DFT results

Q: What does r2SCAN+rVV10 give for AgPt3 [Pmmm]?
A: The cell volume V is 61.88 Å³, the number of atoms in the cell is 4 and the volume per atom is 15.47 Å³.

Task: estimate the PBEsol result for Mg4SSe2Te [Ama2].
Answer: unit cell volume 858.2 Å³ and number of atoms in the cell 32

Task: estimate the LDA result for RuPdNi2 [P4/mmm].
Answer: cell volume V (Z = 1) 47.65 Å³

Q: What does rev-vdW-DF2 give for HfSn4S8Se2 [C2/m]?
A: The unit cell volume (Z = 2) is 709.8 Å³.